First-principles data

With DFT-r2SCAN, we obtain for scheelite-type YVO4 (I41/a) a unit cell volume of 283.2 Å³ and a number of atoms in the cell of 24. Calculations on SrCa3Rh6Zn2 (R3m) with DFT-PBEsol yield a unit cell volume (hexagonal axes, 36 atoms) of 633.8 Å³. With DFT-HSE06, we obtain for MgYSn2 (P4/mmm) a unit cell volume of 98.24 Å³, a number of atoms in the cell of 4 and a volume per atom of 24.56 Å³. With DFT-PBEsol, we obtain for Hf3C2N (Immm, orthorhombic) a unit cell volume of 143.1 Å³ and a number of formula units Z of 2.